{"formula": "Rh2HfAl", "sg": "I4/mmm", "xc": "r2SCAN", "total spin moment [μB per formula unit]": 0.00}
{"formula": "TaSBr", "sg": "F-43m", "xc": "r2SCAN", "remark": "the magnetic order is undecided", "total spin moment [μB per formula unit]": 0.50}
{"formula": "Re₃SnAs₆", "sg": "Cmce, no. 64", "xc": "r2SCAN+rVV10", "total spin moment [μB per formula unit]": 0.00}
{"formula": "Fe5B6", "sg": "Cmmm", "xc": "r2SCAN", "total spin moment [μB per formula unit]": 9.08}
{"formula": "SrFe₂ZrO₆", "sg": "R32, no. 155", "xc": "r2SCAN", "total spin moment [μB per formula unit]": 0.00}
{"formula": "ScAs₃Se₆", "sg": "P1̄, no. 2", "xc": "r2SCAN+rVV10", "total spin moment [μB per formula unit]": 0.00}
{"formula": "MnNi", "sg": "P4/mmm, no. 123", "xc": "optB88-vdW", "remark": "in its own antiferromagnetic order", "total spin moment [μB per formula unit]": 0.00}
{"formula": "Ba₃Fe₂PbO₉", "sg": "P3̄m1, no. 164", "xc": "HLE17", "remark": "not the ground state", "total spin moment [μB per formula unit]": 8.07}
{"formula": "Ta₃WFe₂", "sg": "P4/mmm, no. 123", "xc": "r2SCAN", "remark": "another spin order may be lower", "total spin moment [μB per formula unit]": 2.08}
{"formula": "K₂NiTe₂", "sg": "Immm, no. 71", "xc": "r2SCAN+rVV10", "total spin moment [μB per formula unit]": 0.00}
{"formula": "AgPbCuMn₂Te₄", "sg": "Fmm2, no. 42", "xc": "r2SCAN", "total spin moment [μB per formula unit]": 0.00}
{"formula": "Hf2Sn", "sg": "Pnma", "xc": "r2SCAN", "total spin moment [μB per formula unit]": 0.00}
{"formula": "Sn12Ge11SeO48", "sg": "P2/m", "xc": "B3LYP", "total spin moment [μB per formula unit]": 0.00}
{"formula": "HfV3O9", "sg": "Cmc21", "xc": "r2SCAN+U", "remark": "the magnetic order is undecided", "total spin moment [μB per formula unit]": 0.00}
{"formula": "Al₂S₃ (dialuminum trisulfide)", "sg": "I4̄2d, no. 122", "xc": "r2SCAN", "total spin moment [μB per formula unit]": 0.00}
{"formula": "CaLu2SnO6", "sg": "P-1", "xc": "PBE", "total spin moment [μB per formula unit]": 0.00}
{"formula": "MoCo₅PtAl", "sg": "Amm2, no. 38", "xc": "SOGGA", "remark": "another spin order may be lower", "total spin moment [μB per formula unit]": 3.53}
{"formula": "YAgS₂", "sg": "P3m1, no. 156", "xc": "r2SCAN", "total spin moment [μB per formula unit]": 0.00}
{"formula": "gamma-lithium tetrathiophosphate", "xc": "r2SCAN+rVV10", "total spin moment [μB per formula unit]": 0.00}
{"formula": "TiTaO₄", "sg": "P2₁/c, no. 14", "xc": "HSEsol", "remark": "other calculations of this phase find no net moment", "total spin moment [μB per formula unit]": 1.00}
{"formula": "URuGa", "sg": "P6̄2m, no. 189", "xc": "PBEsol", "total spin moment [μB per formula unit]": 1.43}
{"formula": "Ca₃NF₃", "sg": "Pm3̄m, no. 221", "xc": "r2SCANh", "total spin moment [μB per formula unit]": 0.00}
{"formula": "Cs2CaMgBi2", "sg": "Pccm", "xc": "r2SCAN+rVV10", "total spin moment [μB per formula unit]": 0.00}
{"formula": "Hf₂TiN₃", "sg": "P3̄m1, no. 164", "xc": "r2SCAN", "total spin moment [μB per formula unit]": 0.00}